DFT results

Bi7CuV8O32 [P1] | r2SCAN (remark: the magnetic order is undecided) | largest atomic magnetic moment: 0.92 μ_B | magnetic polarization J: 0.04 T | energy change from FM to the most stable non-FM ordering: 0.0 meV per magnetic atom
Hf4N [Pm-3m] | r2SCAN | V/N: 18 A^3/atom
Ba2TcH7 [Cm] | r2SCAN | lowest optical-branch frequency at the BZ center (negative for an imaginary mode): 46.21 1/cm
ZnZrPd2 [P63/mmc] | PBEsol | lowest optical-branch frequency at the BZ center (negative for an imaginary mode): 69.81 1/cm